DFT results

La2AgHg in Fm-3m | r2SCAN+rVV10 | Fermi-surface average of vF: 4.102 10⁵ m/s
HfWCSi in R3m, at 10 GPa | PBEsol | Fermi-surface average of vF: 3.936 10⁵ m/s
ZnPtPd2 in P4/mmm | HSE03 (remark: doubtful) | Fermi-surface average of vF: 4.416 10⁵ m/s
Zr3Mg in Pmmm | r2SCAN (remark: doubtful) | Fermi-surface average of vF: 2.316 10⁵ m/s
MoZrN2 in P-6m2 | HSE06 (remark: doubtful) | Fermi-surface average of vF: 2.686 10⁵ m/s
AuSbTe2 in Cmmm | r2SCAN (remark: doubtful) | Fermi-surface average of vF: 8.903 10⁵ m/s